{"formula": "HfBa2OS3(010)", "sg": "Immm", "case": "5.0 Å slab", "xc": "r2SCAN meta-GGA", "surface energy [J/m2]": 0.6}
{"formula": "AlPdZr2(110)", "sg": "P4/mmm", "case": "6.4 Å slab", "xc": "DFT-LDA", "remark": "doubtful: it includes the strain energy of another functional's geometry", "surface energy [J/m2]": 1.9}